At the r2SCAN+rVV10 level, IrV2Se6 (P-1) shows a layer exfoliation energy of 20.6 meV Å⁻², an E_exf per atom of 70 meV atom⁻¹, an interlayer binding energy for an energetically more favourable stacking of 21.3 meV Å⁻², a monolayer density of states at the Fermi level of 0.11 per eV per atom and a band overlap energy of an isolated layer of 0.18 eV.

At the r2SCAN level, HoP5O14 (C2/c) shows an electron band mass of 0.55 m0.